Calculated properties

glaucochroite (CaMnSiO₄), at 600 K
functional: r2SCAN+U
frequency at which the normalised accumulated lattice thermal conductivity reaches 50%: 65 cm⁻¹
frequency at which the normalised accumulated lattice thermal conductivity reaches 90%: 273 cm⁻¹

hexagonal thallium(I) arsenate [P6₃, No. 173]
functional: DFT-r2SCAN
cv at 298 K: 0.221 J/(g K)